Computed values

With DFT (r2SCAN), we obtain for orthorhombic Mg₈Ag₂Sn in Imm2, no. 44 a unscreened plasma energy of free electrons of 4.89 eV, a least unscreened plasma energy over polarisations of 4.38 eV, a lowest plasmon of 11.18 eV, a plasmonic quality −ε1/ε2 at 633 nm of 0.77, a sunlight absorbed by an opaque piece of 24 % and a daylight through a 10 nm film of 16 %.
With DFT (r2SCAN), we obtain for tetragonal CaTaRu₂ in P4/mmm, no. 123 an interband ε2 (3 eV) of 14 and an interband ε2 (5 eV) of 13.
With DFT (r2SCAN), we obtain for orthorhombic HfZrCoCu in Amm2, no. 38 a mean Bader basin volume (Hf) of 15.2 Å³, a mean Bader basin volume (Zr) of 14.8 Å³, a mean Bader basin volume (Co) of 18.7 Å³ and a mean Bader basin volume (Cu) of 18.0 Å³.
Calculations on Ca3Zn3Te2O12 in Ia-3d (at 600 K) with DFT (r2SCAN) yield a lattice thermal conductivity of 2.4 W/(m K), an isotopically pure lattice thermal conductivity of 2.5 W/(m K), a lattice thermal conductivity in 100 nm grains of 1.9 W/(m K), a lattice thermal diffusivity of 0.79 mm²/s, an isochoric heat capacity of 3.09 MJ/(m³ K) and a heat capacity weighted anharmonic linewidth percent of frequency of 4.6.
With DFT (r2SCAN), we obtain for cubic TaFe₄Ir in F4̄3m, no. 216 an interband ε2 (3 eV) of 14 and an interband ε2 (5 eV) of 13.
With r²SCAN+rVV10, we obtain for rhombohedral HgGa₄As₄S in R3m, no. 160 a volume of 23.0 Å³ per atom.
With r²SCAN+rVV10, we obtain for P213 CoSi(100) on P-3m1 SrZn2As2(0001) a shortest distance across of 2.38 Å and an interface dipole of 0.35 eV.
Calculations on SbO(AsO4) in P212121 with HSE06, of the electrons alone, at long wavelengths yield a birefringence of 0.049 and a refractive index of 1.721.
Calculations on Tl2HgSbS4 in C2 with r²SCAN+rVV10 yield a states at Fermi level with spin-orbit coupling of 0.31 per eV per atom.
With DFT (r2SCAN), we obtain for monoclinic Sc₈IrCu₂ in C2/m, no. 12 a states at Fermi level with spin-orbit coupling of 0.42 per eV per atom and a cohesive energy with spin-orbit coupling of 4.57 eV/atom.
With DFT (r2SCAN), we obtain for La2Pd3Al2 in Cmcm a plasma frequency of 3.00 eV, a rms Fermi velocity of 3.78 ×10⁵ m/s, a resistivity times mean free path of 22.7 ×10⁻¹⁶ Ω m², a lowest plasma frequency of 2.49 eV, a highest plasma frequency of 3.43 eV and a resistivity times mean free path along best axis of 17.7 ×10⁻¹⁶ Ω m².
Calculations on monoclinic C₁₈H₁₀Cd₂N₄O₁₂ in C2/m, no. 12 with r²SCAN+rVV10 shifted to the HSE06 gap yield a refractive index at 589 nm (along a) of 1.83, a refractive index at 589 nm (along b) of 2.44 and a refractive index at 589 nm (perpendicular to the ab plane) of 2.62.
With hybrid DFT (HSE06), we obtain for the (112̄0) surface of trigonal InBP₂ in P3m1, no. 156 (7.2 Å film) (remark: doubtful: it includes the strain energy of another functional's geometry) a surface energy of -0.05 J/m².
Calculations on orthorhombic NiGe in Pnma with MACE-MPA-0 (machine-learned potential) yield a formation energy of -0.31 eV per atom.
With r²SCAN+rVV10, we obtain for rhombohedral Cs₂K₂HgBi₂ in R3̄m, no. 166 a computed least direct gap of 0.94 eV and a computed band gap with spin-orbit coupling of 0.52 eV.
Calculations on chlorine incorporated on the fluorine sublattice in monoclinic C₈H₄F₃N in P2₁/c, no. 14 (site 4e at 0.2 0.61 0.25, in equilibrium with the phases into which the crystal would decompose) with r²SCAN+rVV10 with HSE06 band edges yield a formation energy with Fermi level at valence band top (charge 0) of 0.81 eV.